Simulation summary

According to r2SCAN with HSE06's shift, amorphous Si50Al38B12 oxynitride with 32% N (remark: a learned potential made the glass) has a computed Tauc gap of 5.556 eV and a refractive index at 633 nm of 1.720.
At the r2SCAN with HSE06's shift level, a-SiBOxNy (Si:B = 63:37, O:N = 88:12) (remark: a learned potential made the glass) shows a computed Tauc gap of 6.529 eV and a refractive index at 633 nm of 1.513.
At the r2SCAN with HSE06's shift level, a-Ge₇S₃₀Sb₁₉Te₄₄ (remark: a learned potential made the glass; this method failed a lab check: Tauc gap, between like materials) shows a computed Tauc gap of 0.791 eV.
At the r2SCAN with HSE06's shift level, a-Ge₃₅Se₃₁Te₃₄ (remark: a learned potential made the glass; this method failed a lab check: Tauc gap, between like materials) shows a computed Tauc gap of 0.699 eV.
At the r2SCAN with HSE06's shift level, a-La₀.₅₄Zr₀.₄₆O₁.₇₃ (remark: a learned potential made the glass) shows a computed Tauc gap of 5.190 eV and a refractive index at 633 nm of 2.108.
According to r2SCAN with HSE06's shift, amorphous Ge33As27Te22Se18 (remark: a learned potential made the glass; this method failed a lab check: Tauc gap, between like materials) has a computed Tauc gap of 0.687 eV.
At the r2SCAN with HSE06's shift level, a-BSiOxNy (B:Si = 51:49, O:N = 67:33) (remark: a learned potential made the glass) shows a computed Tauc gap of 5.239 eV and a refractive index at 633 nm of 1.621.
According to r2SCAN with HSE06's shift, a-Ge₀.₅₃Si₀.₄₇O₂ (remark: a learned potential made the glass) has a computed Tauc gap of 5.27 eV and a refractive index at 633 nm of 1.563.
According to r2SCAN with HSE06's shift, a-Nb₀.₅₈Zr₀.₁₈Te₀.₂₄O₂.₂₉ (remark: a learned potential made the glass) has a computed Tauc gap of 3.776 eV and a refractive index at 633 nm of 2.201.
At the r2SCAN with HSE06's shift level, amorphous Sb47Se53 (remark: a learned potential made the glass; this method failed a lab check: Tauc gap, between like materials) shows a computed Tauc gap of 1.173 eV.
At the r2SCAN with HSE06's shift level, a-Ti₀.₃₈Ge₀.₃₃Ta₀.₂₉O₂.₁₄₅ (remark: a learned potential made the glass) shows a computed Tauc gap of 4.44 eV and a refractive index at 633 nm of 2.011.
According to r2SCAN with HSE06's shift, a-Ge₁₉Sn₁₅Te₆₆ (remark: a learned potential made the glass; this method failed a lab check: Tauc gap, between like materials) has a computed Tauc gap of 0.259 eV.
According to r2SCAN with HSE06's shift, a-Ge₀.₆₉Bi₀.₂₄Al₀.₀₇O₁.₈₄₅ (remark: a learned potential made the glass) has a computed Tauc gap of 4.472 eV and a refractive index at 633 nm of 1.890.
At the r2SCAN with HSE06's shift level, amorphous B56Zn21Si15K8 oxide (remark: a learned potential made the glass) shows a computed Tauc gap of 5.525 eV and a refractive index at 633 nm of 1.566.
According to r2SCAN with HSE06's shift, amorphous Sb27Ge14Te59 (remark: a learned potential made the glass; this method failed a lab check: Tauc gap, between like materials) has a computed Tauc gap of 0.663 eV.
According to r2SCAN with HSE06's shift, amorphous hafnium lanthanum silicon oxide (La/(Hf+La+Si) = 0.19, Si/(Hf+La+Si) = 0.05) (remark: a learned potential made the glass) has a computed Tauc gap of 5.610 eV and a refractive index at 633 nm of 2.079.
According to r2SCAN with HSE06's shift, a-As₂₃Sn₁₂Te₆₅ (remark: a learned potential made the glass; this method failed a lab check: Tauc gap, between like materials) has a computed Tauc gap of 0.384 eV.
At the r2SCAN with HSE06's shift level, a-Sb₃₈Se₁₆Te₄₆ (remark: a learned potential made the glass; this method failed a lab check: Tauc gap, between like materials) shows a computed Tauc gap of 0.816 eV.
At the r2SCAN with HSE06's shift level, a-Si₀.₅₂Ti₀.₂₅B₀.₁₄Ge₀.₀₉O₁.₉₃ (remark: a learned potential made the glass) shows a computed Tauc gap of 4.822 eV and a refractive index at 633 nm of 1.652.
According to r2SCAN with HSE06's shift, a-SiOxNy (O:N = 79:21) (remark: a learned potential made the glass) has a computed Tauc gap of 5.77 eV and a refractive index at 633 nm of 1.566.
According to r2SCAN with HSE06's shift, a-Mg₀.₂₈Ta₀.₂₆Hf₀.₂₄Al₀.₂₂O₁.₇₄ (remark: a learned potential made the glass) has a computed Tauc gap of 5.054 eV and a refractive index at 633 nm of 1.964.